Calculated properties

Ni₄PtFe (space group No. 12)
functional: PBEsol+DMFT
maximum long-time d-shell magnetic moment in the paramagnetic phase: 2.586 μB
largest instantaneous d-shell moment m_inst: 2.801 μB

PdSrH₆ (space group No. 166)
functional: PBEsol
atomic volume: 9.9 A^3/atom